| Compound | Symmetry | experiment | Theory | Result |
|---|---|---|---|---|
| K2MoCl4F2 | P-1 | - | HSE | largest sphere-integrated Mo moment magnitude 1.04 Bohr magnetons |
| monoclinic MoCaF6 | C2/m, #12 | - | HSE | largest sphere-integrated Mo moment magnitude 1.10 Bohr magnetons |
| tetragonal MnF3 | P4_2/mnm, #136 | MnF3 (monoclinic, C2/c): ordered moment 4 μB (for Mn, 4.2 K) | HSE | largest sphere-integrated Mn moment magnitude 3.29 Bohr magnetons |
| triclinic W2TiMnLi4O12 | P1, #1 | - | HSE | largest sphere-integrated Mn moment magnitude 2.57 Bohr magnetons |